Calculations on TiNbMo (Fmm2, #42) with r2SCAN yield a ⟨q_Bader⟩(Ti) of 0.81 e, a ⟨q_Bader⟩(Nb) of -0.09 e and a ⟨q_Bader⟩(Mo) of -0.72 e.

With r2SCAN, we obtain for ZrRuGa2 (P21/m, #11) a real permittivity ε′ at 633 nm of 3.9 and an imaginary relative permittivity (2nk) at 633 nm of 21.

With HSE06, we obtain for Na4CdP2 (Cc, #9) (carriers: electrons) a minimum vertical separation between the two lowest conduction bands near the CBM (HSE06, up to 5 eV) of 0.87 eV.

With r2SCAN, we obtain for Y4MgAl12 (Im-3m, #229) a free-carrier plasma frequency of 3.64 eV, a root mean square (RMS) electron velocity on the Fermi surface of 4.92 ×10⁵ m/s and a ρ0λ product of 20.5 ×10⁻¹⁶ Ω m².

With r²SCAN + SOC, we obtain for Fe2CoPt3 (Cmmm, #65) a magnetocrystalline anisotropy energy per unit volume of 8.44 MJ/m³, a μ₀H_K of 16 T, a hardness parameter κ of 2.42, a theoretical limit of the magnetic energy product (BH)_max of 359 kJ/m³ and a magnetic polarization J (spin only) of 1.34 T.

With r2SCAN, we obtain for YbGa2H2 (P-3m1) a V/N of 13.5 Å³/atom.

With MS1, we obtain for NiAl2 (I4/mcm, #140) a DOS within ~0.2 eV of EF of 0.387 states/eV per atom.

Calculations on Ag2BiS3 (P-1, #2) with r2SCAN yield an Ag 4d electron count per atom (filled states) of 9.7, a band center ε_4d − EF of occupied Ag states of -3.68 eV, a Bi 6s electron count per atom (filled states) of 1.9, a band center ε_6s − EF of occupied Bi states of -10.50 eV, a Bi 6p electron count per atom (filled states) of 2.2 and a S 3p electron count per atom (filled states) of 4.7.

With HSE06, we obtain for MgYGaGe2 (P3m1, #156) (remark: without LO-TO splitting) a highest optical phonon frequency at Γ of 295 cm^-1.

Calculations on CsErZnTe3 (Cmcm, #63) (at a temperature of 300 K) with r²SCAN+rVV10 yield a 50% thermal conductivity accumulation frequency at 100 nm grain size of 36 cm^-1 and a 90% thermal conductivity accumulation frequency at 100 nm grain size of 85 cm^-1.

Calculations on CuMgInTe3 (Cc, #9) (temperature: 300, grain: 20) with r2SCAN yield a r2SCAN-BTE phonon thermal conductivity at room temperature, maximised over all directions of 5.81 W m-1 K-1, an isotopically pure average lattice thermal conductivity at room temperature (r2SCAN, BTE) of 5.52 W m-1 K-1, a four-phonon contribution to the total scattering rate of heat-carrying phonons at room temperature (BTE, r2SCAN) of 16.7 %, a phonon mean free path at 50% cumulative lattice thermal conductivity at room temperature (BTE, r2SCAN) of 123.0 nm, a κ_lat along the a axis at room temperature from the phonon Boltzmann equation in r2SCAN of 5.61 W m-1 K-1 and a b-axis lattice thermal conductivity at room temperature from the Boltzmann transport equation with r2SCAN of 4.90 W m-1 K-1.

With r²SCAN+U, we obtain for Sr3V2O6 (P-1, #2) (remark: without LO-TO splitting) a highest optical phonon frequency at Γ of 627 cm^-1.